Simulation summary

Within r2SCAN, CaPt4Ga6 (P-6m2) is found to have a Pt 5d PDOS per atom integrated over occupied states of 9.0, a Pt 5d-band center vs. EF (occupied states) of -3.85 eV, a Ga 4s PDOS per atom integrated over occupied states of 1.2, a Ga 4s-band center vs. EF (occupied states) of -6.72 eV, a Ga 4p PDOS per atom integrated over occupied states of 2.1 and a Ga 4p-band center vs. EF (occupied states) of -4.08 eV. Within r2SCAN, Au₁₀Zn₂Bi (Fmmm) is found to have a Bi 6p PDOS per atom integrated over occupied states of 3.3 and a Bi 6p-band center vs. EF (occupied states) of -3.23 eV. Within r2SCAN+rVV10, C8H15N3S (P-1) is found to have a C 2p PDOS per atom integrated over occupied states of 2.8, a centroid of the occupied C 2p PDOS (E_VBM = 0) of -4.86 eV, a H 1s PDOS per atom integrated over occupied states of 0.7, a centroid of the occupied H 1s PDOS (E_VBM = 0) of -5.36 eV, a N 2p PDOS per atom integrated over occupied states of 3.6 and a centroid of the occupied N 2p PDOS (E_VBM = 0) of -5.53 eV. BiMnO₃ (Pnma) was studied in r2SCAN+U, where its Bi 6s PDOS per atom integrated over occupied states equals 1.8, its centroid of the occupied Bi 6s PDOS (E_VBM = 0) equals -9.13 eV, its Bi 6p PDOS per atom integrated over occupied states equals 1.3, its centroid of the occupied Bi 6p PDOS (E_VBM = 0) equals -4.73 eV, its Mn 3d PDOS per atom integrated over occupied states equals 4.9 and its centroid of the occupied Mn 3d PDOS (E_VBM = 0) equals -4.08 eV. Within r2SCAN, HfZr₂TiN (P4/mmm) is found to have a N 2p PDOS per atom integrated over occupied states of 4.1 and a N 2p-band center vs. EF (occupied states) of -4.60 eV. Within r2SCAN, YPdCu (Cmcm) is found to have an Y 4d PDOS per atom integrated over occupied states of 2.0, an Y 4d-band center vs. EF (occupied states) of -2.48 eV, a Pd 4d PDOS per atom integrated over occupied states of 9.3, a Pd 4d-band center vs. EF (occupied states) of -3.58 eV, a Cu 3d PDOS per atom integrated over occupied states of 9.8 and a Cu 3d-band center vs. EF (occupied states) of -2.76 eV. Within r2SCAN, Ti4Co5In (P4/mmm) is found to have a Ti 3d PDOS per atom integrated over occupied states of 2.9, a Ti 3d-band center vs. EF (occupied states) of -2.34 eV, a Co 3d PDOS per atom integrated over occupied states of 7.8, a Co 3d-band center vs. EF (occupied states) of -2.44 eV, an In 5s PDOS per atom integrated over occupied states of 1.1 and an In 5s-band center vs. EF (occupied states) of -6.60 eV. Within r2SCAN, BaTeO₃ (Pnma) is found to have a Ba 5p PDOS per atom integrated over occupied states of 5.9, a centroid of the occupied Ba 5p PDOS (E_VBM = 0) of -10.93 eV, a Te 5s PDOS per atom integrated over occupied states of 1.3, a centroid of the occupied Te 5s PDOS (E_VBM = 0) of -7.96 eV, a Te 5p PDOS per atom integrated over occupied states of 2.0 and a centroid of the occupied Te 5p PDOS (E_VBM = 0) of -3.98 eV. C₂₀H₂₅NO₄ (P1) was studied in r2SCAN+rVV10, where its N 2p PDOS per atom integrated over occupied states equals 3.5 and its centroid of the occupied N 2p PDOS (E_VBM = 0) equals -4.41 eV. C₇H₅FO₂ (P2₁/c) was studied in r2SCAN+rVV10, where its C 2p PDOS per atom integrated over occupied states equals 2.6, its centroid of the occupied C 2p PDOS (E_VBM = 0) equals -4.63 eV, its H 1s PDOS per atom integrated over occupied states equals 0.6, its centroid of the occupied H 1s PDOS (E_VBM = 0) equals -5.86 eV, its O 2p PDOS per atom integrated over occupied states equals 4.7 and its centroid of the occupied O 2p PDOS (E_VBM = 0) equals -3.96 eV. Within r2SCAN, PtAu (R3̄m) is found to have a Pt 5d PDOS per atom integrated over occupied states of 9.1, a Pt 5d-band center vs. EF (occupied states) of -2.76 eV, an Au 5d PDOS per atom integrated over occupied states of 9.7 and an Au 5d-band center vs. EF (occupied states) of -4.15 eV. Within r2SCAN, Pt₃In (I4/mmm) is found to have a Pt 5d PDOS per atom integrated over occupied states of 9.0, a Pt 5d-band center vs. EF (occupied states) of -3.19 eV, an In 5s PDOS per atom integrated over occupied states of 1.1, an In 5s-band center vs. EF (occupied states) of -6.84 eV, an In 5p PDOS per atom integrated over occupied states of 2.1 and an In 5p-band center vs. EF (occupied states) of -4.80 eV. C4H10Cl2GaN (P21/c) was studied in r2SCAN+rVV10, where its Ga 4p PDOS per atom integrated over occupied states equals 0.9, its centroid of the occupied Ga 4p PDOS (E_VBM = 0) equals -2.53 eV, its C 2p PDOS per atom integrated over occupied states equals 3.2, its centroid of the occupied C 2p PDOS (E_VBM = 0) equals -3.24 eV, its Cl 3p PDOS per atom integrated over occupied states equals 5.4 and its centroid of the occupied Cl 3p PDOS (E_VBM = 0) equals -1.34 eV. Ti₄GeSi (P4/mcc) was studied in r2SCAN, where its Ti 3d PDOS per atom integrated over occupied states equals 3.0, its Ti 3d-band center vs. EF (occupied states) equals -1.27 eV, its Ge 4s PDOS per atom integrated over occupied states equals 1.3, its Ge 4s-band center vs. EF (occupied states) equals -9.21 eV, its Ge 4p PDOS per atom integrated over occupied states equals 3.2 and its Ge 4p-band center vs. EF (occupied states) equals -3.39 eV. Within r2SCAN, Sc2V4Cu3C3 (C2/c) is found to have a Sc 3d PDOS per atom integrated over occupied states of 1.9, a Sc 3d-band center vs. EF (occupied states) of -2.46 eV, a V 3d PDOS per atom integrated over occupied states of 3.9, a V 3d-band center vs. EF (occupied states) of -2.44 eV, a Cu 3d PDOS per atom integrated over occupied states of 9.7 and a Cu 3d-band center vs. EF (occupied states) of -3.13 eV. Within r2SCAN, Ni₂RuGa₃ (P4/mmm) is found to have a Ga 4p PDOS per atom integrated over occupied states of 2.3 and a Ga 4p-band center vs. EF (occupied states) of -4.64 eV.